Calculated properties

Cl1 Cr1 O4 Sm1 in #12 by r2SCAN+rVV10 (remark: 4f moments left out) => magnetization M 0.00 μ_B/atom
S1 Sc1 Se1 in #2 by r2SCAN meta-GGA => stiffness coefficient c24 -8.1 GPa, stiffness coefficient c25 -0.2 GPa, stiffness coefficient c26 5.6 GPa, stiffness coefficient c34 6.3 GPa, stiffness coefficient c35 19.8 GPa, stiffness coefficient c36 4.9 GPa
P3 Te1 Zr4 in #187 by r2SCAN meta-GGA => formation energy from the elements -1.45 eV/atom
Cl1 O3 Rb1 U1 in #11, (101) surface, outermost layer Cl (out of UCl), subsurface O, U (out of UCl) and O, from the bulk band edges by HSE06 hybrid DFT => surface EA 4.64 eV
C6 Si2 V1 W3 in #156 by r2SCAN meta-GGA => volume 11.8 A^3/atom
RbNbO3 in P-1, holes by HSE06 + spin-orbit coupling => maximum S²σ/τ at 300 K 6.5 ×10¹⁰ W/(m K² s), maximum S²σ/τ at 600 K 7.6 ×10¹⁰ W/(m K² s), maximum S²σ/τ at 900 K 8.5 ×10¹⁰ W/(m K² s)
Pb1 Se1 in #8 by r2SCAN+rVV10 => NN Pb–Se separation 2.81 Å
SrMn2B6 in Immm by r2SCAN meta-GGA => average volume of strontium atoms by Bader partitioning 15.0 Å³, average volume of manganese atoms by Bader partitioning 9.2 Å³, average volume of boron atoms by Bader partitioning 8.9 Å³